Simulation summary

- monoclinic AuPtGe3 in C2/m: r2SCAN meta-GGA mean Bader basin volume (Pt) 21.6 Å³, mean Bader basin volume (Au) 23.0 Å³, mean Bader basin volume (Ge) 17.1 Å³
- tetragonal ZnRuFe2N in P4/mmm: r2SCAN meta-GGA mean Bader basin volume (Fe) 10.8 Å³, mean Bader basin volume (Ru) 15.6 Å³, mean Bader basin volume (Zn) 12.7 Å³, mean Bader basin volume (N) 7.9 Å³
- tetragonal Ba5Ge2Si in I4/mcm: r2SCAN meta-GGA mean Bader basin volume (Ba) 33.7 Å³, mean Bader basin volume (Ge) 39.7 Å³, mean Bader basin volume (Si) 55.7 Å³
- tetragonal SnAgMg2 in P4/mmm: r2SCAN meta-GGA mean Bader basin volume (Mg) 7.0 Å³, mean Bader basin volume (Ag) 32.7 Å³, mean Bader basin volume (Sn) 36.8 Å³
- tetragonal Cu3RhLa2Ge4 in P-4m2: r2SCAN meta-GGA mean Bader basin volume (La) 21.3 Å³, mean Bader basin volume (Rh) 19.8 Å³, mean Bader basin volume (Cu) 14.8 Å³, mean Bader basin volume (Ge) 19.0 Å³
- orthorhombic Al4InTe7 in Pmn2_1: r2SCAN+rVV10 mean Bader basin volume (In) 33.3 Å³, mean Bader basin volume (Al) 8.5 Å³, mean Bader basin volume (Te) 48.0 Å³
- monoclinic NbHf2Ca3N6 in C2/m: r2SCAN meta-GGA mean Bader basin volume (Ca) 11.4 Å³, mean Bader basin volume (Hf) 10.8 Å³, mean Bader basin volume (Nb) 10.6 Å³, mean Bader basin volume (N) 14.2 Å³
- tetragonal Fe2Cu2Sr3O5S2 in I4/mmm: r2SCAN meta-GGA mean Bader basin volume (Sr) 16.3 Å³, mean Bader basin volume (Cu) 12.6 Å³, mean Bader basin volume (Fe) 8.3 Å³, mean Bader basin volume (O) 13.0 Å³, mean Bader basin volume (S) 23.1 Å³